Computed values

Crystal  Symmetry  Method  Remark  Result
tetragonal MgHgZn2S4  I-42m  r²SCAN  -  computed Eg (direct) 2.06 eV; computed band gap with SOC 2.05 eV
Co(CH4N2S)2(SCN)2  P-1  HSE06  -  computed Eg (direct) 3.37 eV
2H-LiNbSe2  -  HSE06  -  computed Eg (direct) 1.66 eV; computed band gap with SOC 1.00 eV
monoclinic Cs(BF4)2  C2/m  HSE06  -  computed Eg (direct) 2.66 eV
CaNbF6  C2  r²SCAN  -  computed Eg (direct) 0.83 eV
orthorhombic Cs3Pb2Br3Cl4  Immm  HSE06  -  computed Eg (direct) 2.76 eV; computed band gap with SOC 1.83 eV; computed min. direct gap (incl. SOC) 1.83 eV
rhombohedral MgCd2PuO6  R3  HSE06  -  computed Eg (direct) 2.70 eV
monoclinic CsTl2BiF6  P21/c  r²SCAN  -  computed Eg (direct) 4.38 eV; computed band gap with SOC 3.94 eV
trigonal LaAlV2O8  P-3m1  r²SCAN  -  computed Eg (direct) 3.64 eV
monoclinic C4H4BrCsN2O3  P21/c  HSE06  -  computed Eg (direct) 4.41 eV; computed band gap with SOC 4.31 eV
monoclinic Na3Nd2DyTe6  C2/m  r2SCAN+rVV10  4f levels left out  computed Eg (direct) 1.94 eV; computed band gap with SOC 1.09 eV; computed min. direct gap (incl. SOC) 1.83 eV
cubic YInF6  Fm-3m  HSE06  -  computed Eg (direct) 8.29 eV; computed band gap with SOC 8.28 eV